First-principles data

[r2SCAN with HSE06 band edges] alpha-ZnP2, N at the P position (N_P), 8b position, fractional coordinates 0.01, 0.02, 0.37, optimal growth conditions for forming the defect: formation energy with Fermi level at valence band top (charge +1) = 1.97 eV, formation energy with Fermi level at valence band top (charge 0) = 1.70 eV, formation energy with Fermi level at valence band top (charge -2) = 6.19 eV
[PBEsol] Au2Pd2AgNi (space group P3m1, no. 156): net magnetic moment = 0.1 μB/atom
[r2SCAN] In3Pd4CaSr2 (space group P-4m2, no. 115): reflectance (450 nm) = 41 %, reflectance (550 nm) = 59 %, reflectance (633 nm) = 65 %, reflectance (650 nm) = 65 %
[r2SCAN] Mo6N7 (space group Fm-3m, no. 225): computed band gap = 0.0 eV
[r2SCAN with HSE06 band edges] BeHgSe2 (space group Pna2_1, no. 33), Be vacancy defect (Vac_Be), at the chemical potential limit most favorable to the defect: formation energy with Fermi level at valence band top (charge +4) = 0.91 eV, formation energy with Fermi level at valence band top (charge +3) = 0.73 eV, formation energy with Fermi level at valence band top (charge +2) = 0.60 eV, formation energy with Fermi level at valence band top (charge +1) = 1.32 eV, formation energy with Fermi level at valence band top (charge 0) = 1.41 eV, formation energy with Fermi level at valence band top (charge -1) = 1.90 eV
[r2SCAN+rVV10] Zn5Ba3 (space group P6_3/mmc, no. 194): density = 5.68 g/cm³, energy above competing phases = 5 meV/atom, cohesive energy = 2.09 eV/atom, states at Fermi level = 0.67 per eV per atom
[r2SCAN+rVV10] Ba2Sb (space group Cmcm): magnetisation = 0.078 T, spin polarisation at Fermi level = 17 %
[HSE06] ordered Hg0.25Zn0.75Se (space group Pmn2_1, no. 31), F at the Se position (F_Se), 4b site (0.24, 0.66, 0.36): transition level above valence band (+1/-1) = 1.38 eV, transition level below conduction band (+1/-1) = 0.32 eV
[PBEsol0] ordered In0.6Ga0.4P0.4As0.6 (space group R3m, no. 160): volume = 24 Å³/atom
[r2SCAN] RuLaCa2O6 (010) (space group Pc, no. 7): surface ionization energy = 5.4 eV
[r2SCAN+rVV10] AuSb2Te (space group R-3m): shear modulus = 20.5 GPa, Young's modulus = 56.4 GPa, Poisson ratio = 0.37, density = 8.99 g/cm³, hydrostatic bulk modulus = 72.9 GPa, universal anisotropy index = 4.2
[HSE06] VCrIn2O6 (space group R3, no. 146): electronic permittivity = 4.71, refractive index = 2.17, birefringence = 0.069, reflectance below the gap = 0.136, electronic polarisability = 14.8 Å³ per formula unit
[an optimally tuned hybrid (PBE-based, with a spin-orbit correction)] Ti3PbCa4O12 (space group P-1, no. 2): computed excess of the least direct gap over the band gap, by the optimally tuned hybrid = 0.20 eV
[r2SCAN+rVV10 shifted to the HSE06 gap] MgPb3Br8 (space group R-3m, no. 166): refractive index at 589 nm (across c) = 2.24, refractive index at 589 nm (along c) = 2.13
[HSEsol] MgCu2-type Al2La: elastic constant C33 = 157 GPa, elastic constant C44 = 44.3 GPa, elastic constant C66 = 44.3 GPa
[r2SCAN+rVV10] C26H31NO4 (space group P1, no. 1): electron mass (at 6° from [1−10]) = 6.8 m_e, electron mass (at 20° from [110]) = 10 m_e, electron mass (at 5° from c) = 12 m_e